First-principles data

At the HSE06 level, Au at an interstitial site in SiO2 glass (averaged over sites) (remark: this method missed its lab check; a learned potential made the glass; HSE06 spreads holes too much in silica; often inside a band) shows a vertical charge transition level above the VBM, charge +1 to +2 of -0.93 eV and an E_c − E_vert(+1→+2) of 8.42 eV.
According to r2SCAN+rVV10, CsLi3Sn4Br12 (space group Im-3, cubic) has an energy above hull (E_hull) of 75 meV/atom, a cohesive energy of 3.03 eV/atom, a ρ of 4.13 g/cm3 and a heat of formation with spin-orbit effects included of -1.160 eV/atom.
At the HSE06 level, CaAuP (space group Cmcm, orthorhombic) shows a calculated energy gap of 0.0 eV.
At the r2SCAN level, TiVMo2 (space group F-43m, cubic) shows a net magnetization of 0.0 μB per atom.
According to r2SCAN, Zn2(BO3)(OH) (space group P21, monoclinic) has an upper-bound estimate of the polarization reversal barrier E_b of 199 meV/atom, a polar double-well depth (upper bound) of 199 meV/atom, an upper bound on the ideal switching field of 295 MV/cm and an excess energy of the non-polar reference phase over the polar crystal of 199 meV/atom.
According to LDA, Sr2TeBr2 (space group R-3m, rhombohedral) (ε_[0001] = +0.75%, uniaxial) has a lowest zone-centre optic mode frequency (negative when imaginary) of 55.99 1/cm.
According to r2SCAN, ScHfZn (space group I4mm, tetragonal) (remark: metallic, and in good metals electrons carry most of the heat) has a B/G of 1.80, a longitudinal sound velocity of 4.44 km/s, a shear-wave speed c_s of 2.51 km/s, an average speed of sound of 2.79 km/s, a θ_Debye of 306 K and a lower limit of lattice thermal conductivity of 0.72 W/m-K.
According to HSE06, a Ga–Cl defect pair (Ga_{Zr}–Cl_{O}) in monoclinic zirconium(IV) oxide has a (0/2-) charge transition level above the VBM of 4.99 eV and a (0/2-) charge transition level below the CBM of 0.22 eV.